First-principles data

With r2SCAN+rVV10, we obtain for Al0.46La0.24B0.16Si0.14Ox glass (remark: a learned potential made the glass) an isochoric specific heat capacity from harmonic phonons at 100 K of 0.212 J g⁻¹ K⁻¹, an isochoric specific heat capacity from harmonic phonons at 150 K of 0.324 J g⁻¹ K⁻¹, an isochoric specific heat capacity from harmonic phonons at 200 K of 0.416 J g⁻¹ K⁻¹, an isochoric specific heat capacity from harmonic phonons at 250 K of 0.491 J g⁻¹ K⁻¹, an isochoric specific heat capacity from harmonic phonons at room temperature of 0.551 J g⁻¹ K⁻¹ and an isochoric specific heat capacity from harmonic phonons at 400 K of 0.637 J g⁻¹ K⁻¹. With r2SCAN+rVV10, we obtain for zinc indium oxide glass (In/(Zn+In) = 0.37) (remark: a learned potential made the glass) an isochoric specific heat capacity from harmonic phonons at 100 K of 0.205 J g⁻¹ K⁻¹, an isochoric specific heat capacity from harmonic phonons at 150 K of 0.289 J g⁻¹ K⁻¹, an isochoric specific heat capacity from harmonic phonons at 200 K of 0.352 J g⁻¹ K⁻¹, an isochoric specific heat capacity from harmonic phonons at 250 K of 0.397 J g⁻¹ K⁻¹, an isochoric specific heat capacity from harmonic phonons at room temperature of 0.428 J g⁻¹ K⁻¹ and an isochoric specific heat capacity from harmonic phonons at 400 K of 0.467 J g⁻¹ K⁻¹. Calculations on amorphous Si55Al34Mg11 oxide with r2SCAN+rVV10 (remark: a learned potential made the glass) yield an isochoric specific heat capacity from harmonic phonons at 100 K of 0.261 J g⁻¹ K⁻¹, an isochoric specific heat capacity from harmonic phonons at 150 K of 0.423 J g⁻¹ K⁻¹, an isochoric specific heat capacity from harmonic phonons at 200 K of 0.560 J g⁻¹ K⁻¹, an isochoric specific heat capacity from harmonic phonons at 250 K of 0.673 J g⁻¹ K⁻¹, an isochoric specific heat capacity from harmonic phonons at room temperature of 0.767 J g⁻¹ K⁻¹ and an isochoric specific heat capacity from harmonic phonons at 400 K of 0.904 J g⁻¹ K⁻¹. Calculations on amorphous Mg70Cu21Au9 with DFT-r2SCAN (remark: a learned potential made the glass) yield an isochoric specific heat capacity from harmonic phonons at 100 K of 0.315 J g⁻¹ K⁻¹, an isochoric specific heat capacity from harmonic phonons at 150 K of 0.403 J g⁻¹ K⁻¹, an isochoric specific heat capacity from harmonic phonons at 200 K of 0.447 J g⁻¹ K⁻¹, an isochoric specific heat capacity from harmonic phonons at 250 K of 0.470 J g⁻¹ K⁻¹, an isochoric specific heat capacity from harmonic phonons at room temperature of 0.484 J g⁻¹ K⁻¹ and an isochoric specific heat capacity from harmonic phonons at 400 K of 0.499 J g⁻¹ K⁻¹.